germanium monoselenide in Cmcm, No. 63, gap: own, wavelength: 589, thickness: 500 by PBE with spin-orbit coupling, by independent particles and with the shift to r2SCAN+rVV10's gap → high-frequency dielectric constant in the independent-particle approximation with spin-orbit coupling 29.64